Task: estimate the rev-vdW-DF2 result for CuPbO2 (No. 99).
Answer: conventional cell volume (Z = 1) 59.54 Å³ and volume per atom 14.89 Å³